Formula	Symmetry	Functional	Direction-averaged hole mass [m_0]
cadmium dichloride	R$\bar{3}$m, no. 166	r²SCAN+rVV10, averaged at 300 K	1.70